Computed values

BaSnSeS (P6_3mc) by r2SCAN+rVV10 → field gradient Vzz (Se) -20.7 ×10²¹ V/m², field gradient's asymmetry (Se) 0.00, field gradient Vzz (S) 8.68 ×10²¹ V/m², field gradient's asymmetry (S) 0.00, quadrupole coupling size (S) 14.6 MHz, highest NQR line (S) 7.28 MHz
intermetallic Sc2AgGa3 (P3m1) by r2SCAN meta-GGA → field gradient Vzz (Ag) 4.79 ×10²¹ V/m², field gradient's asymmetry (Ag) 0.00
SrAgAu2Ga2 (P-3m1) by r2SCAN meta-GGA → field gradient Vzz (Ga) 5.96 ×10²¹ V/m², field gradient's asymmetry (Ga) 0.00, quadrupole coupling size (Ga) 24.6 MHz, highest NQR line (Ga) 12.3 MHz
SrSn4 (Imma) by r2SCAN meta-GGA → field gradient Vzz (Sr) 1.91 ×10²¹ V/m², field gradient's asymmetry (Sr) 0.29, quadrupole coupling size (Sr) 14.1 MHz, highest NQR line (Sr) 2.33 MHz